Calculated properties

| Crystal | Space group | Theory | Static permittivity | measured |
|---|---|---|---|---|
| BeInAlSe3S | P1 | r2SCAN meta-GGA | 8.9 | - |
| magnesium nickel oxide Mg$_{2}$NiO$_{3}$ | C2/m | r2SCAN+U and HSE06 | 10.0 | - |
| Na$_{2}$Cu$_{2}$Si$_{4}$O$_{11}$ | P$\bar{1}$ | r2SCAN and HSE06 | 5.0 | - |
| AgInGeSe$_{4}$ | I$\bar{4}$ | r2SCAN and r2SCAN+rVV10 | 10.8 | - |
| lanthanum platinum oxide La$_{2}$Pt$_{2}$O$_{7}$ | Fd$\bar{3}$m | r2SCAN meta-GGA | 16.2 | - |
| gallium oxide Ga$_{2}$O$_{3}$ | Pbca | r2SCAN meta-GGA | 14.9 | Ga2O3 (C2/m): static permittivity = 10 (approximate) |
| potassium calcium tin oxide K$_{2}$CaSnO$_{4}$ | P2/m | r2SCAN+D3(BJ) | 10.4 | - |
| Zn$_{2}$GaAsO$_{6}$ | C2/c | r2SCAN meta-GGA | 11.9 | - |